Simulation summary

## TiPt<sub>2</sub>S<sub>2</sub>Se<sub>4</sub> [C2/m]
r2SCAN+D3(BJ) results
unit cell volume (18 atoms): 378.4 Å³
volume per atom: 21.02 Å³

## Tl<sub>3</sub>BiI<sub>6</sub> [C2/m]
r2SCAN+rVV10 results
volume of the unit cell: 846.6 Å³
number of atoms in the cell: 20

## InGa3P2As2 [P1]
PET-MAD-S 1.6+D3(BJ) (machine-learned potential) results
conventional cell volume: 179.8 Å³
number of formula units Z: 1
volume per atom: 22.47 Å³

## SrTe<sub>3</sub> [P-42<sub>1</sub>m]
PBEsol+D3(BJ) results
unit cell volume (8 atoms): 239.7 Å³
volume per atom: 29.96 Å³

## Mg<sub>2</sub>SnSiO<sub>6</sub> [R3]
DFT-LDA results
volume of the unit cell (hexagonal axes): 291.4 Å³
number of formula units Z: 3

## Bi<sub>2</sub>PN [P2]
r2SCAN+rVV10 results
volume of the conventional unit cell (72 atoms): 1724 Å³
volume per atom: 23.95 Å³

## Ca<sub>2</sub>AuBi [Fm-3m]
GGA-PBE results
volume of the conventional unit cell: 442.4 Å³
number of formula units Z: 4

## MoAl<sub>3</sub>Cu<sub>2</sub> [Imm2]
GGA-PBEsol results
unit cell volume: 164.7 Å³
number of formula units Z: 2

## Ru3HgC [Pm-3m]
rev-vdW-DF2 results
remark: doubtful
unit cell volume: 68.20 Å³
number of atoms in the cell: 5

## ZrRhNiIn [F-43m]
GGA-PBEsol results
volume of the unit cell (Z = 4): 256.2 Å³

## Sr<sub>2</sub>Hf<sub>3</sub>O<sub>8</sub> [C2/m]
r²SCAN results
volume of the unit cell (26 atoms): 394.0 Å³

## PdCoSn<sub>2</sub> [Pnnm]
GGA-PBEsol results
unit cell volume: 145.3 Å³
number of atoms in the cell: 8

## BCl<sub>3</sub> [P6<sub>3</sub>/m]
PBEsol+D3(BJ) results
cell volume V (8 atoms): 194.4 Å³

## Ba<sub>2</sub>Lu<sub>4</sub>Rh<sub>11</sub> [P-3m1]
GGA-PBE results
volume of the unit cell: 340.2 Å³
number of atoms in the cell: 17
volume per atom: 20.01 Å³

## Fe<sub>7</sub>PtPd<sub>6</sub> [P4/mmm]
EAM (force field) results
volume of the unit cell (Z = 1): 185.9 Å³

## NiVO<sub>4</sub> [C2/m]
r²SCAN results
unit cell volume (Z = 4): 262.6 Å³
volume per atom: 10.94 Å³

## Sc<sub>4</sub>Ru<sub>3</sub>Al [Im-3m]
r²SCAN results
cell volume V: 271.4 Å³
number of atoms in the cell: 16

## TlGaSeTe [P4mm]
MACE-MPA-0 (machine-learned potential) results
unit cell volume (Z = 1): 107.0 Å³

## Cs<sub>2</sub>I<sub>3</sub>BrF<sub>2</sub> [I4mm]
PET-MAD-S 1.6 (machine-learned potential) results
unit cell volume: 602.9 Å³
number of formula units Z: 2

## Li2PdCrO4 [C2/m]
PBE+U results
cell volume: 314.2 Å³
number of formula units Z: 4

## Li<sub>8</sub>ZrSnO<sub>8</sub> [Amm2]
HSE results
conventional cell volume (36 atoms): 379.2 Å³
volume per atom: 10.53 Å³

## CsLi<sub>3</sub>Ta<sub>3</sub>NbS<sub>12</sub> [R-3]
GGA-PBEsol results
volume of the unit cell (hexagonal axes): 1164 Å³
number of formula units Z: 3

## Cs4IO5 [I4]
r2SCAN+rVV10 results
unit cell volume: 458.2 Å³
number of atoms in the cell: 20

## Li<sub>4</sub>CrO<sub>5</sub> [P-1]
r²SCAN results
unit-cell volume: 166.6 Å³
number of formula units Z: 2

## IrSI [F-43m]
r²SCAN results
cell volume V (48 atoms): 1247 Å³
volume per atom: 25.97 Å³

## Ag<sub>16</sub>Cu<sub>8</sub>RuO<sub>4</sub>(PO<sub>4</sub>)<sub>7</sub> [P1]
r²SCAN results
volume of the unit cell (64 atoms): 821.8 Å³

## AgSb<sub>2</sub>Te<sub>4</sub> [R3m]
r2SCAN+rVV10 results
conventional cell volume (hexagonal axes): 617.0 Å³
number of formula units Z: 3

## In<sub>4</sub>GaAs<sub>5</sub> [I-4]
HISS results
unit cell volume: 533.9 Å³
number of formula units Z: 2
volume per atom: 26.70 Å³

## ZrNi2Zn3 [P6/mmm]
r²SCAN results
conventional cell volume (6 atoms): 83.88 Å³
volume per atom: 13.98 Å³

## Cd2Mg3ZnS6 [Cm]
SevenNet-0 (machine-learned potential) results
unit-cell volume: 567.0 Å³
number of formula units Z: 2

## Ba<sub>2</sub>Mo<sub>3</sub>O<sub>10</sub> [C2/m]
r2SCAN+rVV10 results
volume of the conventional unit cell: 800.4 Å³
number of formula units Z: 4
volume per atom: 13.34 Å³

## Na3Li3Ti2F12 [P-1]
r2SCAN+U results
cell volume V (80 atoms): 950.4 Å³